Calculated properties

According to DFT-r2SCAN, CuMg₂Sc (space group Cmcm, No. 63) has a net magnetic moment of 0.00 μB/formula unit.

At the r²SCAN+rVV10 level, Pu₂PaCs₂Se₆ (space group C2/m, No. 12) shows a total magnetic moment of 0.00 μB/formula unit.

At the r²SCAN+rVV10 level, MgCaSe₂ (space group R3̄m, No. 166) shows a net magnetic moment per formula unit of 0.00 μB.

At the DFT-r2SCAN level, GaZnIr (space group Pmmm, No. 47) shows a magnetic moment per formula unit of 0.00 μB.

According to DFT-r2SCAN, Cr2FeF9 (space group Cmcm) has a magnetic moment per formula unit of 0.00 μB.

According to DFT-r2SCAN, MgCdTe2 (space group R3m) has a net magnetic moment of 0.00 μB per formula unit.

At the r²SCANh level, Ga₄GeTe₄ (space group I4̄, No. 82) shows a net magnetic moment of 0.00 μB/formula unit.

At the DFT (LDA) level, FeRuBi₂O₆ (space group R3, No. 146) (remark: another spin order may be lower) shows a total magnetic moment per formula unit of 3.91 μB.

At the DFT-r2SCAN level, GdAgSb2 (space group P4/nmm) shows a total spin moment of 0.00 μB/formula unit.

According to r²SCAN-L, Pt₇Co₂ (space group Fmmm, No. 69) has a net magnetic moment of 6.18 μB per formula unit.

According to DFT-PBEsol, L12 PtNi3 (space group Pm-3m) has a magnetic moment per formula unit of 2.41 μB.

At the DFT-r2SCAN level, stannic oxide (SnO₂) (space group P321, No. 150) shows a net magnetic moment of 0.00 μB/formula unit.

At the DFT-r2SCAN level, Nb₄Ta₃B₄C₄ (space group Immm, No. 71) shows a net magnetic moment of 0.00 μB per formula unit.

According to DFT-PBEsol, CoRuGeSi (space group Pm) (remark: another spin order may be lower) has a magnetic moment of 0.52 μB per formula unit.

At the DFT-PBEsol level, Cu₂SrF₆ (space group P3̄1m, No. 162) (remark: another spin order may be lower) shows a total magnetic moment per formula unit of 2.00 μB.

At the vdW-DF-cx level, OsLaSbO₆ (space group P312, No. 149) (remark: another spin order may be lower) shows a total magnetic moment of 2.00 μB per formula unit.

At the DFT-r2SCAN level, RuNi₃Y₂As₄ (space group P4̄m2, No. 115) shows a magnetic moment per formula unit of 0.59 μB.

According to r²SCAN0, rubidium hexafluorostannate(IV) (Rb₂SnF₆) (space group P3̄m1, No. 164) has a total spin moment of 0.00 μB/formula unit.

At the DFT-r2SCAN level, Co₃U₃Sb₄ (space group I4̄3d, No. 220) shows a net moment of 3.0 μB/formula unit.

At the r²SCANh level, Cu₃SbSe₃ (space group Pnma, No. 62) shows a total magnetic moment per formula unit of 0.00 μB.

At the DFT-r2SCAN level, Ni₂Co₃La (space group Cmmm, No. 65) shows a net magnetic moment of 5.09 μB/formula unit.

At the DFT-r2SCAN level, SnGdN (space group P4/nmm, No. 129) (remark: another spin order may be lower) shows a magnetic moment of 6.54 μB/formula unit.

At the DFT-r2SCAN level, Fe₂CuNaO₄ (space group P2₁, No. 4) shows a net moment per formula unit of 0.00 μB.

At the r²SCAN+rVV10 level, Hf₂YN₃ (space group P3̄m1, No. 164) shows a total magnetic moment of 0.00 μB per formula unit.

At the DFT-r2SCAN level, IrHgSr₂O₆ (space group R3̄, No. 148) shows a magnetic moment of 0.00 μB/formula unit.

At the DFT-r2SCAN level, CrSbSe2 (space group R-3m) shows a magnetic moment per formula unit of 0.00 μB.

At the DFT-r2SCAN level, SnMnAgTlI₆ (space group R3, No. 146) (remark: another spin order may be lower) shows a magnetic moment of 5.0 μB/formula unit.

At the r²SCAN+rVV10 level, PbLiBr₃ (space group R3c, No. 161) shows a total magnetic moment of 0.00 μB/formula unit.

At the r²SCAN+rVV10 level, PuHgCsSe₃ (space group Cmcm, No. 63) shows a magnetic moment per formula unit of 5.00 μB.

At the r²SCAN+rVV10 level, lithium metavanadate (LiVO₃) (space group P2₁/c, No. 14) shows a magnetic moment of 0.00 μB/formula unit.

At the DFT-HSE06 level, Cr₂CoSe₄ (space group C2/m, No. 12) (remark: other calculations of this phase find no net moment) shows a total magnetic moment per formula unit of 7.01 μB.

At the DFT-r2SCAN level, BaSrHf2O6 (space group Imm2) shows a net moment of 0.00 μB/formula unit.